Simulation summary

## zinc-blende GaAs (F-43m)
Boltzmann equation in r2SCAN results
share of the lattice thermal conductivity that is tunnelling between modes at 300 K by the Boltzmann equation in r2SCAN: 0.28 %
ratio of the best direction's lattice thermal conductivity to the worst's at 300 K by the Boltzmann equation in r2SCAN: 1.00
lattice thermal conductivity in its worst direction at 300 K by the Boltzmann equation in r2SCAN: 44.31 W/(m K)
mean width of the phonons, as a share of their frequency, at 300 K by the Boltzmann equation in r2SCAN: 0.47 %
mean lattice thermal conductivity in r2SCAN at 300 K: 44.3 W/(m K)
experimental value: thermal conductivity 46 W/(m K) (typical value)

## Mg₈ZnN₆ (P6₃/mcm)
Boltzmann equation in r2SCAN results
share of the lattice thermal conductivity that is tunnelling between modes at 300 K by the Boltzmann equation in r2SCAN: 10.95 %
ratio of the best direction's lattice thermal conductivity to the worst's at 300 K by the Boltzmann equation in r2SCAN: 1.42
lattice thermal conductivity in its worst direction at 300 K by the Boltzmann equation in r2SCAN: 5.91 W/(m K)
mean width of the phonons, as a share of their frequency, at 300 K by the Boltzmann equation in r2SCAN: 2.75 %
mean lattice thermal conductivity at 300 K by the Boltzmann equation in r2SCAN: 6.74 W/(m K)
mean lattice thermal conductivity in r2SCAN at 300 K in grains of 20 nm: 3.1 W/(m K)

## PbTi₃O₇ (P2₁/m)
Boltzmann equation in r2SCAN results
share of the lattice thermal conductivity that is tunnelling between modes at 300 K by the Boltzmann equation in r2SCAN: 28.44 %
ratio of the best direction's lattice thermal conductivity to the worst's at 300 K by the Boltzmann equation in r2SCAN: 2.31
lattice thermal conductivity in its worst direction at 300 K by the Boltzmann equation in r2SCAN: 1.80 W/(m K)
mean width of the phonons, as a share of their frequency, at 300 K by the Boltzmann equation in r2SCAN: 4.09 %
mean lattice thermal conductivity in r2SCAN at 300 K: 2.81 W/(m K)

## AgCuGa2Te2Se2 (C2)
Boltzmann equation in r2SCAN+rVV10 results
share of the lattice thermal conductivity that is tunnelling between modes at 300 K by the Boltzmann equation in r2SCAN: 4.47 %
ratio of the lattice thermal conductivity in r2SCAN with dispersion forces at 300 K in the best direction to that in the worst: 1.31
lattice thermal conductivity in r2SCAN with dispersion forces at 300 K in the worst direction: 1.92 W/(m K)
mean width of the phonons, as a share of their frequency, in r2SCAN with dispersion forces at 300 K: 3.0 %
mean lattice thermal conductivity at 300 K by the Boltzmann equation in r2SCAN: 2.21 W/(m K)

## Lu₄HfGe₂O₁₂ (Cm)
Boltzmann equation in r2SCAN results
share of the lattice thermal conductivity that is tunnelling between modes at 300 K by the Boltzmann equation in r2SCAN: 3.79 %
ratio of the best direction's lattice thermal conductivity to the worst's at 300 K by the Boltzmann equation in r2SCAN: 1.22
lattice thermal conductivity in its worst direction at 300 K by the Boltzmann equation in r2SCAN: 10.71 W/(m K)
mean width of the phonons, as a share of their frequency, at 300 K by the Boltzmann equation in r2SCAN: 1.28 %
mean lattice thermal conductivity in r2SCAN at 300 K: 11.7 W/(m K)

## Ruddlesden-Popper Ca₃Ti₂O₇
Boltzmann equation in r2SCAN results
share of the lattice thermal conductivity that is tunnelling between modes at 300 K by the Boltzmann equation in r2SCAN: 31.91 %
ratio of the best direction's lattice thermal conductivity to the worst's at 300 K by the Boltzmann equation in r2SCAN: 1.09
lattice thermal conductivity in r2SCAN at 300 K in the worst direction: 3.32 W/(m K)
mean width of the phonons, as a share of their frequency, at 300 K by the Boltzmann equation in r2SCAN: 3.78 %
mean lattice thermal conductivity at 300 K by the Boltzmann equation in r2SCAN: 3.50 W/(m K)

## Ga₂PbTe (I-42d)
Boltzmann equation in r2SCAN+rVV10 results
share of the lattice thermal conductivity that is tunnelling between modes at 300 K by the Boltzmann equation in r2SCAN: 1.77 %
mean width of the phonons, as a share of their frequency, at 300 K by the Boltzmann equation in r2SCAN: 1.23 %

## CdBe3Te4 (P-43m)
Boltzmann equation in r2SCAN results
share of the lattice thermal conductivity that is tunnelling between modes at 300 K by the Boltzmann equation in r2SCAN: 0.97 %
ratio of the best direction's lattice thermal conductivity to the worst's at 300 K by the Boltzmann equation in r2SCAN: 1.00
lattice thermal conductivity in its worst direction at 300 K by the Boltzmann equation in r2SCAN: 11.05 W/(m K)
mean width of the phonons, as a share of their frequency, at 300 K by the Boltzmann equation in r2SCAN: 0.88 %
mean lattice thermal conductivity in r2SCAN at 300 K: 11.0 W/(m K)

## AgIn₅Se₈ (P-42m)
Boltzmann equation in r2SCAN+rVV10 results
share of the lattice thermal conductivity that is tunnelling between modes at 300 K by the Boltzmann equation in r2SCAN: 6.27 %
ratio of the lattice thermal conductivity in r2SCAN with dispersion forces at 300 K in the best direction to that in the worst: 2.6
lattice thermal conductivity in r2SCAN with dispersion forces at 300 K in the worst direction: 0.90 W/(m K)
mean width of the phonons, as a share of their frequency, in r2SCAN with dispersion forces at 300 K: 2.0 %
mean lattice thermal conductivity at 300 K by the Boltzmann equation in r2SCAN: 1.86 W/(m K)

## HgCd₂ZnSb₄ (Pc)
Boltzmann equation in r2SCAN results
share of the lattice thermal conductivity that is tunnelling between modes at 300 K by the Boltzmann equation in r2SCAN: 29.40 %
ratio of the best direction's lattice thermal conductivity to the worst's at 300 K by the Boltzmann equation in r2SCAN: 1.27
lattice thermal conductivity in its worst direction at 300 K by the Boltzmann equation in r2SCAN: 0.40 W/(m K)
mean width of the phonons, as a share of their frequency, at 300 K by the Boltzmann equation in r2SCAN: 6.53 %
mean lattice thermal conductivity at 300 K by the Boltzmann equation in r2SCAN: 0.47 W/(m K)

## ottemannite Sn₂S₃
Boltzmann equation in r2SCAN+rVV10 results
share of the lattice thermal conductivity that is tunnelling between modes at 300 K by the Boltzmann equation in r2SCAN: 7.92 %
mean width of the phonons, as a share of their frequency, at 300 K by the Boltzmann equation in r2SCAN: 2.37 %
mean lattice thermal conductivity in r2SCAN with dispersion forces at 300 K: 2.05 W/(m K)

## scheelite-type SrWO₄
Boltzmann equation in r2SCAN results
share of the lattice thermal conductivity that is tunnelling between modes at 300 K by the Boltzmann equation in r2SCAN: 8.04 %
ratio of the best direction's lattice thermal conductivity to the worst's at 300 K by the Boltzmann equation in r2SCAN: 1.05
lattice thermal conductivity in its worst direction at 300 K by the Boltzmann equation in r2SCAN: 3.02 W/(m K)
mean width of the phonons, as a share of their frequency, at 300 K by the Boltzmann equation in r2SCAN: 2.24 %
mean lattice thermal conductivity in r2SCAN at 300 K: 3.12 W/(m K)
experimental value: thermal conductivity 3 W/(m K) (single crystal, 298 K)